When AgTbSe₂ [I4₁md] is calculated with hybrid DFT (HSE06) (remark: 4f moments left out), the total magnetic moment is 0.00 μB/formula unit.
We ran DFT (r2SCAN) on Ti4Ge3 [I-43d] and found that its net magnetic moment is 0.00 μB per formula unit.
When Ir₇AgN₁₆ [P1] is calculated with DFT (r2SCAN), the magnetic moment is 0.00 μB/formula unit.
We ran DFT (LDA) on Mn4HgGaC2 [P-6m2] (remark: another spin order may be lower) and found that its total spin moment is 7.85 μB/formula unit.
When NbICl [P1̄] is calculated with r2SCAN+rVV10, the magnetic moment per formula unit is 0.00 μB.
We ran DFT (r2SCAN) on Ti₁₃Sc₁₀N₂₇ [Cm] and found that its total magnetic moment is 0.00 μB/formula unit.
We ran DFT (r2SCAN) on CrIn₃O₆ [R3̄] (remark: the magnetic order is undecided) and found that its magnetic moment is 0.00 μB per formula unit.
We ran DFT (r2SCAN) on Be₈CrGe₃Si₄P₁₆ [I4̄] (remark: the magnetic order is undecided) and found that its total magnetic moment is 2.00 μB per formula unit.
When ThYAsTe₂ [R3m] is calculated with r2SCAN+rVV10, the total spin moment is 0.00 μB per formula unit.
We ran r2SCAN+U+rVV10 on MnO [P4/nmm] and found that its magnetic moment is 0.00 μB per formula unit.
We ran r2SCAN+rVV10 on Mn₃MgCsAs₃ [Pma2] and found that its magnetic moment per formula unit is 0.00 μB.
We ran HSE06+D3 on AlSeBr [Pnma] and found that its magnetic moment is 0.00 μB per formula unit.
When AcNaTe₂ [Fm3̄m] is calculated with r2SCAN+rVV10, the net moment is 0.00 μB/formula unit.
We ran DFT (r2SCAN) on In₅Co₄Fe [P4/mmm] (remark: other calculations of this phase find no net moment) and found that its net moment per formula unit is 5.78 μB.
When Co₃Ru₂W [P3m1] is calculated with PW91 (remark: another spin order may be lower), the total spin moment is 3.03 μB per formula unit.
We ran rev-vdW-DF2 on CrVS2Se2 [P3m1] (remark: another spin order may be lower) and found that its magnetic moment per formula unit is 0.72 μB.
We ran DFT (r2SCAN) on ZnCdEu₂ [P4/mmm] (remark: other calculations of this phase find no net moment) and found that its total magnetic moment per formula unit is 14.12 μB.
When cerium phosphate [I4̄2m] is calculated with r2SCAN+U (remark: the magnetic order is undecided), the total spin moment is 1.00 μB per formula unit.
When Ni₃CrNa₄O₈ [R3̄m] is calculated with DFT (r2SCAN) (remark: another spin order may be lower), the total spin moment is 6.00 μB per formula unit.
We ran DFT (r2SCAN) on Gd2O3 [R-3] (remark: the magnetic order is undecided) and found that its magnetic moment is 3.5 μB per formula unit.
We ran r2SCAN+U on Cr3GeO6 [P312] and found that its net magnetisation is 0.00 μB per formula unit.
When AlNa₃P₂ [Ibam] is calculated with r2SCAN+rVV10, the total magnetic moment per formula unit is 0.00 μB.
We ran PBEsol+SOC on Bi₂FeBa₃O₉ [P3̄m1] (remark: other calculations of this phase find no net moment) and found that its magnetic moment is 4.22 μB/formula unit.
When Cu₃SmBa₂O₆ [P4/mmm] is calculated with DFT (PBEsol) (remark: doubtful: a reported test of magnetic order or of stability may not show what is said of it; other calculations of this phase find no net moment), the magnetic moment is 4.71 μB per formula unit.